* Ba$_2$Cu$_3$MgF$_{14}$ (P$\bar{1}$): r2SCAN shifted to the HSE06 gap long-wavelength limit of the optical refractive index n$_∞$ 1.87, optical dielectric constant 3.49, refractive index at a wavelength of 589 nm 1.45, optical birefringence (λ → ∞) 0.354, double refraction for 589 nm light 1.772, energy at which direct absorption first reaches 1 per micrometre 1.95 eV